Computed values

| compound | symmetry | system | observed | theory | result |
|---|---|---|---|---|---|
| Ga3AlN4 | Cm | (010) surface, 4.7 Å film | Al0.25Ga0.75N (alloy): optical gap = 4.2 eV (film, nanostructure, 10 K, approximate absorption edge, waveguide layer in GaN quantum dot heterostructure, photoluminescence excitation) | GGA-PBEsol | calculated band gap 1.47 eV |
| kesterite Cu<sub>2</sub>MnSnSe<sub>4</sub> | - | - | Cu2MnSnSe4 (tetragonal, I-42m): density = 5.43 g/cm³ (X-ray density) | r2SCAN meta-GGA | density 5.40 g/cm³; energy above competing phases 10 meV/atom; cohesive energy 3.54 eV/atom |
| Sr<sub>4</sub>In<sub>3</sub>Ge<sub>4</sub> | C2/m, No. 12 | - | - | r2SCAN meta-GGA | density 5.45 g/cm³; energy above competing phases 20 meV/atom; cohesive energy 3.32 eV/atom; states at Fermi level 0.26 per eV per atom |
| NbCI | Pmmn, No. 59 | - | - | r2SCAN+rVV10 | density 5.59 g/cm³; cohesive energy 5.62 eV/atom; states at Fermi level 0.01 per eV per atom |
| KPtB | Cmce, No. 64 | - | - | r2SCAN meta-GGA | share of sunlight that a flat surface absorbs 54 %; plasmonic quality −ε1/ε2 at 633 nm 0.66; reflectance at 633 nm 50 %; transmittance of daylight through a film 10 nm thick 57 %; contrast of the reflectance between polarisations at 633 nm 56 points; ratio of the second-greatest to the greatest of the three principal plasma energies 0.99 |
| MgPd<sub>3</sub>H | Pm-3m, No. 221 | - | - | GGA-PBEsol | mean linear thermal expansion at 300 K in the full quasi-harmonic approximation by PBEsol 18.1 10⁻⁶/K; share of the other modes' expansion at 300 K that stiffening modes cancel, by PBEsol 0.0 % |
| La<sub>2</sub>NiMnO<sub>6</sub> | P2<sub>1</sub>/c, No. 14 | - | - | r2SCAN+U | density-of-states mass of the electrons 1.09 mₑ; electrons' least distance to the next band, among the states near their edge 0.00 eV; electron mass in the lightest direction 1.09 mₑ; electron mass in the heaviest direction 1.62 mₑ; electrons' distance to the next band at their edge 1.40 eV; density-of-states mass of the holes 1.48 mₑ |
| Li<sub>11</sub>N<sub>2</sub>S<sub>2</sub> | R-3m, No. 166 | - | - | r2SCAN meta-GGA | volume 13.7 Å³ per atom |
| Y<sub>3</sub>Tc | Pnma, No. 62 | - | - | GGA-PBEsol | mean linear thermal expansion at 300 K in the full quasi-harmonic approximation by PBEsol 8.9 10⁻⁶/K; share of the other modes' expansion at 300 K that stiffening modes cancel, by PBEsol 0.0 % |
| BaCrUO<sub>7</sub> | Cmcm, No. 63 | - | - | r2SCAN+rVV10 | density 6.78 g/cm³; energy above competing phases 195 meV/atom; cohesive energy 5.87 eV/atom |
| SrPtCd | Pnma | - | - | r2SCAN meta-GGA | energy of formation -0.75 eV per atom |
| CsInPo<sub>2</sub> | I4/mcm, No. 140 | - | - | r2SCAN+rVV10 | shear modulus 10 GPa; Young's modulus 26 GPa |
| NaP3 | R-3m | - | - | DFT-LDA | energy of formation 0.35 eV per atom |
| TlNbF<sub>6</sub> | R-3m, No. 166 | - | - | r2SCAN meta-GGA | energy of formation -3.10 eV per atom |
| ordered PbBr<sub>1.25</sub>Cl<sub>0.75</sub> | Pm, No. 6 | - | - | HSE06 hybrid DFT | calculated least direct gap 4.29 eV |
| Sr<sub>4</sub>Bi<sub>3</sub>Te | Pm-3m, No. 221 | - | - | r2SCAN, from the optical spectrum | plasma energy of the free electrons 2.64 eV |
| Li<sub>5</sub>BCH<sub>2</sub> | P-6m2, No. 187 | - | - | r2SCAN meta-GGA | density 1.10 g/cm³; energy above competing phases 31 meV/atom; cohesive energy 3.26 eV/atom; states at Fermi level 0.12 per eV per atom |
| ordered BiI<sub>0.75</sub>Br<sub>0.25</sub> | Cm, No. 8 | - | - | r2SCAN+rVV10 | energy of formation -0.37 eV per atom |
| BiMnO(BO<sub>3</sub>) | Pnma, No. 62 | - | - | r2SCAN+U | shear modulus 24.6 GPa; Young's modulus 65.6 GPa |
| NbGa2Al | I4/mmm | - | - | r2SCAN meta-GGA | net moment 0.00 μB per atom |
| NpTi<sub>2</sub>O<sub>6</sub> | C2/m, No. 12 | - | - | r2SCAN meta-GGA | volume 12.4 Å³ per atom |
| NpPt2Ge2 | P21/c | - | - | GGA-PBEsol | density 14.09 g/cm³; states at Fermi level 1.72 per eV per atom |
| Cu2MnP2O7 | C2/c | - | - | r2SCAN+U | density 4.10 g/cm³; energy above competing phases 119 meV/atom |
| FeMoSi<sub>2</sub> | - | (001) surface slab, thickness: approx. 9 Å, indexing: ordered cell | - | GGA-PBEsol | lattice constant a 4.621 Å; lattice constant b 4.650 Å; mean distance to the nearest neighbour 2.351 Å; height between the outermost atoms 8.008 Å |
| MoTc<sub>2</sub>Al | Fm-3m, No. 225 | - | - | r2SCAN meta-GGA | volume 14.5 Å³ per atom |
| tetragonal KN<sub>3</sub> | I4/mcm, No. 140 | - | static permittivity = 6.9 | r2SCAN meta-GGA | static permittivity 5.2 |
| hexagonal diamond Si | P6<sub>3</sub>/mmc, No. 194 | [1-100]–[11-20] shear strain: +2.25% | - | modified Tersoff (force field) | lowest optical phonon at the zone centre (negative if imaginary) 183.2 cm⁻¹ |
| γ′-TaCo<sub>3</sub> | - | under uniaxial strain of +2% in the [001] direction, other dimensions fixed | - | revPBE | calculated band gap 0.00 eV |
| MgPd<sub>3</sub>O<sub>4</sub> | P-43n, No. 218 | - | - | r2SCAN meta-GGA | net moment 0.00 μB per atom |
| LiScIr<sub>2</sub> | Fm-3m, No. 225 | - | - | r2SCAN meta-GGA | density 12.44 g/cm³; cohesive energy 5.48 eV/atom; states at Fermi level 0.38 per eV per atom |
| KLiSi2O5 | P21 | - | - | r2SCAN+U ΔSCF, scaled to measurement | estimated energy of Eu²⁺'s lowest 4f-5d absorption 3.20 eV |
| HfNb<sub>2</sub>CN<sub>2</sub> | P-3m1, No. 164 | - | - | GGA-PBE | volume 11.4 Å³ per atom |